{"formula": "tetragonal CaRh4In8", "sg": "I4/mmm", "xc": "r2SCAN", "density of states at the Fermi level [per eV per atom]": 0.48}